Q: What does DFT (PBEsol) give for orthorhombic Mg2SSe (space group Pmmn)?
A: The unit cell volume is 150.2 Å³ and the number of formula units Z is 2.

Task: estimate the r2SCAN+U result for zinc-blende CuCl (space group F-43m).
Answer: unit cell volume 153.8 Å³, number of atoms in the cell 8 and volume per atom 19.22 Å³